With r2SCAN meta-GGA, we obtain for a F interstitial defect next to a F interstitial defect in gallium nitride (GaN) (remark: F_i can rearrange into a lower defect) a binding energy for Fᵢ′ + Fᵢ× -> (Fᵢ–Fᵢ)′ (positive = bound) of 1.48 eV and a binding energy for Fᵢ′ + Fᵢ′ -> (Fᵢ–Fᵢ)′′ (positive = bound) of 0.01 eV. With a learned potential (on structures that it relaxed and DFT didn't), we obtain for cobaltic oxide (Co₂O₃) (space group R3̄c) (ion: Cu, by: interstitial, directions: 1) a lowest barrier to long-range interstitial Cu migration from a machine-learned interatomic potential of 3.12 eV. With r2SCAN meta-GGA, we obtain for Cu6MoO8 (space group Pm-3) an atomic volume of 11 A^3/atom. Calculations on the rubidium lithium tin oxide Rb₂Li₂SnO₄ (space group C2/m) with r2SCAN meta-GGA yield an energy separation between the two highest valence bands of 0.26 eV.